Simulation summary

crystal & symmetry & system & method & energy relative to the C2/c order [meV/atom] \\
\hline
Pb3SSe2 & C2/m & Immm order & PET-OMAD-S (machine-learned potential) & 0.011 \\